| crystal | symmetry | case | theory | remark | result |
|---|---|---|---|---|---|
| FeCdK₂F₆ | I4/mmm | - | r2SCAN+U | - | magnetic moment 0.00 μB/atom |
| Zn₂PtCo | P4/mmm | - | DFT-r2SCAN | - | resistivity times mean free path along worst axis 17.0 ×10⁻¹⁶ Ω m² |
| Sn₂Mg₂Ba | P4/nmm | - | DFT-r2SCAN | - | reflectance (450 nm) 56 %; reflectance (550 nm) 49 %; reflectance (633 nm) 42 %; reflectance (650 nm) 41 % |
| Sn₉TiO₂₀ | C2/m | - | DFT-r2SCAN | - | rms displacement at 298 K (Ti, a) 0.059 Å; rms displacement at 298 K (Ti, b) 0.066 Å; rms displacement at 298 K (Ti, c) 0.068 Å; rms displacement at 298 K (Sn, a) 0.050 Å; rms displacement at 298 K (Sn, b) 0.057 Å; rms displacement at 298 K (Sn, c) 0.056 Å |
| amorphous Co56P21Zr12B11 | - | - | DFT-r2SCAN | a learned potential made the glass; this method failed its lab check | vibrational thermal conductivity at 300 K 0.69 W/(m K) |
| TiW₄Ta | Cmm2 | - | vdW-DF | doubtful: it includes the strain energy of another functional's geometry | formation energy 0.01 eV/atom |
| Sc5Ga4 | C2/m | - | DFT-r2SCAN | metallic, and in good metals electrons carry most of the heat | bulk over shear modulus 1.55; longitudinal sound speed 5.67 km/s; transverse sound speed 3.34 km/s; mean sound speed 3.70 km/s; Debye temperature 403 K; minimum lattice thermal conductivity 0.92 W/(m K) |
| C₁₃H₉CuN₃O₃S₂ | P1̄ | - | r2SCAN+rVV10 | - | nearest neighbours (C–H) 1.08 Å; nearest neighbours (C–N) 1.17 Å; nearest neighbours (C–C) 1.39 Å; nearest neighbours (O–S) 1.45 Å; nearest neighbours (C–S) 1.62 Å; nearest neighbours (Cu–N) 1.91 Å |
| V₂Ag₂O₇ | C2/c | - | DFT-HSE06 | - | sizes of the largest moments within atomic spheres (Ag) 0.50 μB |
| Ho₄O₇BCl | P2₁/c | - | DFT-r2SCAN | - | elastic constant (C46) -7.3 GPa |
| Al₉NbTi₂ | P3̄m1 | - | DFT-PBEsol | - | bulk modulus 118 GPa |
| inverse Heusler GaNiMn₂ | F4̄3m | - | DFT-r2SCAN | - | magnetic moment 0.10 μB/atom |
| Ba₇Cl₂F₁₂ | P6̄ | at a temperature of 300 K | DFT-r2SCAN | - | median free path (heat carriers) 12 nm; median speed (heat carriers) 2.0 km/s; median lifetime (heat carriers) 5.6 ps |
| NbU₂ | P6/mmm | - | DFT-r2SCAN | - | volume 19.0 Å³/atom |
| In2TeS5 | P-1 | - | HSE06+D3 | - | volume 22.9 Å³/atom |
| Rb2ScTe3O12 | R-3m | - | DFT-r2SCAN | - | states at Fermi level with spin-orbit coupling 0.30 per eV per atom |